{"compound": "ordered VMn2Ge0.5Si0.5", "space_group": "P4/mmm, tetragonal", "system": "P4/mmm site ordering, fraction of unlike pairs = 100%", "method": "PBEsol+DMFT", "Sommerfeld coefficient [mJ/(mol K²)]": 12.304}
{"compound": "CaPdPtAu4", "space_group": "I-4m2", "method": "PBEsol+DMFT", "Sommerfeld coefficient [mJ/(mol K²)]": 6.601}